DFT results

AM05 predicts that YCo2In (space group Pmma) (remark: other calculations of this phase find no net moment) has a magnetic moment of 2.52 μB per formula unit. r2SCAN gives KSnBr2F (space group P2_1) a net moment of 0.00 μB/formula unit. r2SCAN gives LiBa2Mg2N3 (space group P63/mmc) a magnetic moment of 0.00 μB/formula unit. r2SCAN gives C15 ThMg2 a total magnetic moment of 0.00 μB per formula unit.